At the r2SCAN level, ZrTi2As (Cmcm) shows an unscreened plasma frequency of 2.73 eV, a Fermi-surface rms average of vF of 2.78 ×10⁵ m/s, a ρλ of 19.6 ×10⁻¹⁶ Ω m², a lowest Drude plasma frequency of 2.00 eV, a ħω_p (max) of 3.62 eV and a best-axis ρλ of 11.9 ×10⁻¹⁶ Ω m².